compound  symmetry  theory  theoretical direct gap Eg,dir [eV]
copper zinc chloride Cu₂ZnCl₄  I4̄2m  DD-PBE0  4.166